Crystal  Space group  Functional  Photodiode bandwidth [GHz]  Bandwidth-efficiency product [GHz]  Saturation current density [A/cm²]  Quantum efficiency at 670 nm [%]
orthorhombic Cs2Se5  P2_12_12_1  a photodiode's simulation (drift-diffusion, with HSE06's gap and AMSET on r²SCAN's bands)  0.26  0.25  20.3  98